First-principles data

## 2H-molybdenum disulfide, Cl-for-S substitution
HSE results
transition level above valence band (+1/0): 0.89 eV
transition level below conduction band (+1/0): 0.55 eV

## RhGeTe (space group Pbca, #61), Br-for-Te substitution
DD-RSH-CAM results
remark: further charges may be stable
transition level above valence band (+1/0): 0.50 eV
transition level below conduction band (+1/0): 0.00 eV